Simulation summary

formula; symmetry; functional; result
IrPt2B2; No. 166; LDA; "cell volume V (hexagonal axes) 174.8 Å³; number of atoms in the cell 15"
CaZrIr2; P4/mmm; optB86b-vdW; cell volume V (4 atoms) 74.83 Å³
In2S2Te; No. 71; PET-OMat-S (machine-learned potential); "unit-cell volume 283.3 Å³; number of formula units Z 2"
barium magnesium fluoride (BaMgF4); No. 36; rev-vdW-DF2; volume of the conventional unit cell (Z = 4) 352.6 Å³
GaAl3As3Sb; Pmm2; PBEsol; unit cell volume (8 atoms) 195.1 Å³
La2NiZnB; No. 123; SCAN+rVV10; "conventional cell volume 110.6 Å³; number of atoms in the cell 5; volume per atom 22.12 Å³"
SnB2S4; Cccm; r2SCAN; "cell volume V 524.2 Å³; number of formula units Z 4; volume per atom 18.72 Å³"
YCuS2; No. 10; r2SCAN; unit cell volume (8 atoms) 163.4 Å³
Mg2ScSn; No. 123; rVV10; "cell volume 87.83 Å³; number of atoms in the cell 4"
RbRh2H7; No. 65; r2SCAN+rVV10; "volume of the unit cell 182.2 Å³; number of formula units Z 2"
Cd7S6Se; R3m; PBE; "unit-cell volume (hexagonal axes) 1117 Å³; number of formula units Z 3"
AuBiTe2; No. 156; rev-vdW-DF2; "conventional cell volume 149.7 Å³; number of formula units Z 1"